DFT results

- Hf4ZrC5 [I4/m, tetragonal], dilute limit of Sc doping: r2SCAN heat of solution of Sc -1.13 eV, heat of solution of Sc at saturation 0.07 eV, change of volume by one atom of Sc -0.9 Å³
- Hf2Co3Ni [R-3m, rhombohedral]: r2SCAN volume 13.7 Å³/atom
- Ag2VSe4 [P-42m, tetragonal]: r2SCAN+rVV10 bulk modulus 22 GPa
- RbCeAuTe3 [Cmcm, orthorhombic]: r2SCAN+rVV10 electron density of states mass 33 m_e, effective density of conduction states at 300 K 4.9e+21 per cm³, distance to the next conduction band 0.00 eV, hole mass 1.1 m_e, hole density of states mass 2.3 m_e, effective density of valence states at 300 K 8.5e+19 per cm³
- Sr3Ca3TiS8 [R-3m, rhombohedral]: r2SCAN+rVV10 quadrupole coupling size (Ca) 1.27 MHz, highest NQR line (Ca) 0.271 MHz, field gradient Vzz (Ti) 0.37 ×10²¹ V/m², field gradient's asymmetry (Ti) 0.00, quadrupole coupling size (Ti) 2.22 MHz, highest NQR line (Ti) 0.476 MHz
- CoNb4S8 [P63/mmc]: r2SCAN mean phonon frequency (Co) 157 cm-1, mean phonon frequency (Nb) 204 cm-1, mean phonon frequency (S) 297 cm-1
- BiSnSbO6 [P312, trigonal], Al at the Sn position (Al(Sn)): r2SCAN with HSE06 band edges (remark: further charges may be stable) transition level above valence band (0/-1) 0.26 eV, transition level below conduction band (0/-1) 3.19 eV
- amorphous gallium-tellurium-selenium (17 at.% Ga, 28 at.% Te and 55 at.% Se): r2SCAN+rVV10 (remark: a learned potential made the glass; this method failed its lab check; its conductivities tend to be low) Allen-Feldman thermal conductivity (600 K) 0.146 W/(m K)
- BaCu2Te2Se6 [P-1, triclinic]: r2SCAN+rVV10 shifted to the HSE06 gap refractive index at long wavelengths 4.83, electronic permittivity 23.4, refractive index at 589 nm 3.34, birefringence at long wavelengths 3.212, birefringence at 589 nm 2.594, onset of direct absorption at 1 per μm 0.56 eV
- Ga3AlSb3As [Cm, monoclinic]: PBEsol+D3 (remark: doubtful) electron effective mass 0.12 m_e
- SrYAgBr6 [P-31c, trigonal]: r2SCAN+rVV10 formation energy -1.82 eV/atom
- SbTeBr [P3m1, trigonal]: r2SCAN+rVV10 shifted to the HSE06 gap refractive index at 589 nm (across c) 4.60, refractive index at 589 nm (along c) 3.62